Calculated properties

MACE-MPA-0+D3(BJ) (machine-learned potential) predicts that LiZrIrSi [F$\bar{4}$3m] has a conventional cell volume of 231.0 Å³, a number of atoms in the cell of 16 and a volume per atom of 14.44 Å³.